crystal & symmetry & case & method & remark & result \\
\hline
Sc$_{2}$Te$_{3}$ & P2/m & - & rev-vdW-DF2 & - & formation energy -1.23 eV per atom \\
a-Si$_{0.86}$Al$_{0.08}$Ti$_{0.06}$O$_{1.215}$N$_{0.496}$ & - & - & a learned potential & - & density 2.592 g/cm³; number density 76.156 atoms/nm³; mean coordination of the cations 4.043 \\
BaMnSe$_{2}$O$_{8}$ & R$\bar{3}$ & - & r²SCAN+U & - & bulk modulus 51 GPa \\
NbZrC$_{2}$ & R$\bar{3}$m & - & DFT-r2SCAN & - & superconducting gap 1.0 meV; gap spread 32 %; London penetration depth 44 nm; coherence length 88 nm; Sommerfeld coefficient with phonon enhancement 4.7 mJ/(K² mol of formula units); states of both spins at Fermi level 0.30 per eV per atom \\
Sc2Zn15In2 & R-3m & - & DFT-r2SCAN & - & field gradient Vzz (Sc) 0.62 ×10²¹ V/m²; field gradient's asymmetry (Sc) 0.00; quadrupole coupling size (Sc) 3.31 MHz; highest NQR line (Sc) 0.710 MHz; field gradient Vzz (In) -8.60 ×10²¹ V/m²; field gradient's asymmetry (In) 0.00 \\
a-HfSiO$_{4}$ covered by AuTi & - & - & r²SCAN with HSE06 band edges & a learned potential made the glass; doubtful & hole barrier 4.671 eV \\
Pt$_{2}$Rh$_{3}$Nb$_{3}$ & Pmmm & - & DFT-r2SCAN & - & width of hyperbolic range 0.00 eV; mean interband ε2 from 800 to 2500 nm 50 \\
maslovite (PtBiTe) & - & - & DFT-r2SCAN & - & plasma energy 3.9 eV; root mean square Fermi speed 0.56 ×10⁶ m/s; states of both spins at Fermi level 0.46 per eV per atom; electron phonon coupling lambda 0.44; transport electron phonon coupling 0.44; phonon energy below which half of the transport coupling lies 8.5 meV \\
cubic KCl (100)/rhombohedral LiRhO$_{2}$ (0001) interface & - & - & r²SCAN+rVV10 & - & work of separation 0.517 J/m²; shortest distance across 2.27 Å; interface dipole 1.07 eV \\
(2 0 1) Al$_{4}$ZnCa$_{3}$O$_{10}$ surface & Pca2$_{1}$ & - & DFT-r2SCAN & perhaps lowered by a distortion & surface energy 1.41 J/m² \\
NbS & P$\bar{6}$m2 & (0001) biaxial strain, ε = +2.25% & PBEsol+DMFT & - & largest lasting moment of a d shell in the paramagnet 0.133 μB; largest instantaneous moment of a d shell 1.724 μB; mass enhancement of the quasiparticles 1.124 \\
CuCo$_{6}$ & C2/m & - & PBEsol+SOC & - & magnetic moment 1.37 μB per atom \\
FeNi & Pm$\bar{3}$m & - & DFT (LDA) & - & formation energy 0.13 eV per atom \\
type-II clathrate Ge & Fd-3m & - & DFT-HSE06 & - & calculated band gap 1.42 eV \\
ordered Zn$_{0.875}$Hg$_{0.125}$Se$_{0.875}$Te$_{0.125}$ & P3m1 & under uniaxial strain of +1% in the [0001] direction & PBE0 & - & calculated smallest direct gap 1.683 eV \\
W$_{8}$SnSr$_{15}$O$_{40}$ & P1 & - & r²SCANh & - & volume 13.8 Å³ per atom \\
bcc Mo (110)/chalcopyrite ZnSnSb$_{2}$ (110) interface & - & - & r²SCAN+rVV10 & this method failed a lab check: work of separation & work of separation 2.46 J/m² \\
BiGa$_{2}$Au$_{2}$ & I4/mmm & - & DFT-r2SCAN & - & electrons per atom (filled shells, Bi 6s) 1.9; band centre from the Fermi level (filled shells, Bi 6s) -10.76 eV; electrons per atom (filled shells, Bi 6p) 3.1; band centre from the Fermi level (filled shells, Bi 6p) -2.99 eV \\
PbZn4Te5 & Imm2 & - & SG4 & - & formation energy -0.26 eV per atom \\
Co$_{5}$Mn & Cmmm & - & DFT-r2SCAN & metallic, and in good metals electrons carry most of the heat & bulk over shear modulus 3.02; longitudinal sound speed 5.49 km/s; transverse sound speed 2.63 km/s; mean sound speed 2.96 km/s; Debye temperature 392 K; minimum lattice thermal conductivity 1.2 W/(m K) \\
GaAlAg$_{2}$GeO$_{6}$ & C2 & - & DFT-PBEsol & - & volume 12.3 Å³ per atom \\
In$_{3}$Au$_{2}$CuSc$_{3}$ & P$\bar{6}$2m & - & DFT-r2SCAN & - & reflectance (450 nm) 45 %; reflectance (550 nm) 54 %; reflectance (633 nm) 57 %; reflectance (650 nm) 58 % \\
Sr2CaIn2As4 & C2/m & electrons & r²SCAN+SOC & The undoped crystal's own electrons and holes change the coefficient by 10 μV/K or more up to 10¹⁸ per cm³ at 600 K and up to 10¹⁹ at 900 K, and the second set's often at heavier doping and lower temperature too. Those values hang on the gap, and on giving electrons and holes the same relaxation time. r2SCAN usually makes a gap too narrow. HSE06 gives these bands a gap of 0.73 eV & Seebeck coefficient at 900 K (doping 1e+18 per cm³) -146 μV/K; Seebeck coefficient at 900 K (doping 1e+19 per cm³) -296 μV/K; Seebeck coefficient at 900 K (doping 1e+20 per cm³) -210 μV/K; Seebeck coefficient at 900 K (doping 1e+21 per cm³) -68 μV/K \\
La$_{4}$Ca$_{3}$ & I4/mmm & - & DFT-r2SCAN & - & calculated band gap 0.00 eV \\
(11$\bar{2}$0) HfZnN$_{2}$ surface & P3m1 & top layer HfZnN2, then HfZnN2 & DFT-r2SCAN & - & outer atoms move out from slab middle (Zn) 0.17 Å; outer atoms move out from slab middle (Hf) -0.19 Å \\
ZnIrRuGe & F$\bar{4}$3m & - & DFT-r2SCAN & - & elastic constant (C11) 392 GPa; elastic constant (C12) 164 GPa; elastic constant (C44) 88.3 GPa \\
BeCsI$_{3}$ & C2/m & - & r²SCAN+rVV10 & - & mean Bader charge (Cs) 0.83 e; mean Bader charge (Be) 1.62 e; mean Bader charge (I) -0.82 e \\
CePd3As2 & C2/m & - & DFT-r2SCAN & - & magnetic moment 0.00 μB per atom \\
α-quartz SiO2 & P3221 & C on Si's site next to S on O's site & PBE0 & C_Si–S_O can rearrange into a lower defect; the host may rearrange around C_Si–S_O(+2) & transition level above valence band (+2/+1) 1.67 eV \\
NaYGeO4 & Pnma & - & r²SCAN+SOC & - & valence spin splitting 0.00 meV; valence spin splitting coefficient α 0.00 eV Å; conduction spin splitting 0.00 meV; conduction spin splitting coefficient α 0.00 eV Å \\
SnScLa$_{2}$ & P4/mmm & - & DFT-r2SCAN & - & electrons per atom (filled shells, La 5d) 2.5; band centre from the Fermi level (filled shells, La 5d) -1.40 eV; electrons per atom (filled shells, La 4f) 0.2; band centre from the Fermi level (filled shells, La 4f) -0.88 eV; electrons per atom (filled shells, Sc 3d) 1.6; band centre from the Fermi level (filled shells, Sc 3d) -0.89 eV \\
Pnma Tl2BeF4(001) on P-4m2 CdZnTe2(100) [zincblende (110)] & - & - & r²SCAN+rVV10 & - & work of separation 0.298 J/m²; shortest distance across 2.28 Å; interface dipole -0.819 eV \\